DFT results

compound  theory  remark  lattice component of the thermal conductivity at 300 K [W m-1 K-1]
melt-quenched amorphous CoFeB (atomic ratio Co:Fe:B = 70:6:24)  r²SCAN  a learned potential made the glass; this method failed its lab check  0.90
amorphous Fe56Ni20Nb16Co8  r²SCAN  a learned potential made the glass; some cells are partly ordered; this method failed its lab check  0.85